Calculated properties

Q: What does r2SCAN give for CaMn2Al9 (P6/mmm, no. 191)?
A: The first-neighbor distance r(Mn–Al) is 2.51 Å and the nearest-neighbour spacing d(Ca–Ca) is 3.04 Å.

Task: estimate the r2SCAN+rVV10 result for Ba3NiSb2O9 (P63mc, no. 186).
Answer: E_form -2.3 eV per atom

Task: estimate the HSE06 result for La3Re2O10 (C2/m, no. 12).
Answer: largest unsigned sphere-projected magnetic moment among rhenium sites 0.17 μ_B

Q: What does r2SCAN give for Ni2Pt8Cu (C2/m, no. 12)?
A: The unscreened plasma frequency is 3.58 eV, the r.m.s. Fermi speed is 2.91 ×10⁵ m/s, the ρλ is 13.3 ×10⁻¹⁶ Ω m², the smallest principal plasma frequency is 3.20 eV, the max. plasma freq. is 3.85 eV and the resistivity × MFP along the best axis is 10.9 ×10⁻¹⁶ Ω m².

Q: What does HSE06 + SOC give for the junction between InAlP (62.5% In) and In0.0625Al0.75Ga0.1875As, strained to GaAs (110)?
A: The conduction band offset ΔEc (positive if lower in In0.625Al0.375P) is 0.039 eV, the valence band offset ΔEv (positive if lower in In0.0625Al0.75Ga0.1875As) is -0.238 eV, the calculated band gap Eg of In0.625Al0.375P is 2.078 eV and the calculated band gap Eg of In0.0625Al0.75Ga0.1875As is 1.879 eV.

Q: What does r2SCAN give for the Hf2Ge (312) surface (I4/mcm, no. 140)?
A: The vacuum work function is 3.9 eV.

Task: estimate the r2SCAN result for YAg2Si2 (I4/mmm, no. 139).
Answer: average Y Bader charge 1.73 e, average Ag Bader charge -0.37 e and average Si Bader charge -0.49 e

Task: estimate the r2SCAN result for Co7Ge3 (C2/m, no. 12).
Answer: G 73 GPa and Young's modulus 194 GPa

Q: What does HSE06 give for C40H26K2O8 (C2/c, no. 15)?
A: The calculated bandgap is 3.4 eV.

Q: What does r2SCAN+rVV10 give for Li6VAt8 (Fm-3m, no. 225)?
A: The average Li Bader charge is 0.90 e, the average V Bader charge is 1.12 e and the average At Bader charge is -0.82 e.

Q: What does r2SCAN+rVV10 give for CuCl(100) on a GaP(100) substrate, lattice match 2?
A: The interfacial work of separation is 1.46 J/m2, the shortest interfacial contact distance is 2.18 Å and the interfacial dipole is 0.89 eV.

Q: What does rev-vdW-DF2 give for Sn2PtS6 (P-3m1, no. 164)?
A: The elastic stiffness c33 is 27.71 GPa, the elastic stiffness c44 is 12.87 GPa, the VRH Poisson's ratio is 0.240 and the directionally averaged hole effective mass (harmonic mean) is 1.799 m_e.

Q: What does r2SCAN give for PtAgAu4 (Cmmm)?
A: The volume-specific absorption cross-section σ_abs/V of a small sphere in H₂O (400–700 nm) is 22 μm²/μm³ and the volume-specific absorption cross-section σ_abs/V of a small sphere in H₂O (700–1350 nm) is 4.7 μm²/μm³.

Task: estimate the HSE06 result for NaNi2NpO6 (R3, no. 146).
Answer: largest unsigned sphere-projected magnetic moment among nickel sites 1.69 μ_B

Q: What does r2SCAN give for ordered ZrAgGe0.5Si0.5As (P-4m2, no. 115)?
A: The magnitude of CQ(Ge) is 65.6 MHz, the highest zero-field quadrupole resonance frequency of the Ge nuclei is 10.9 MHz, the EFG tensor eigenvalue Vzz for Si is -5.80 ×10²¹ V/m², the asymmetry parameter η of the Si EFG tensor is 0.00, the EFG tensor eigenvalue Vzz for As is 18.1 ×10²¹ V/m² and the asymmetry parameter η of the As EFG tensor is 0.00.

Task: estimate the HSE06 result for a Te atom occupying a Ga site in InGaZnO4 glass (avg. over sites) (remark: this method missed its lab check; a learned potential made the glass; only 3 of 6 sites gave a value).
Answer: vertical CTL (0 → +1) vs. VBM 1.69 eV and 0 → +1 charge transition level below the conduction band bottom, atoms fixed in the relaxed structure of charge state 0 1.06 eV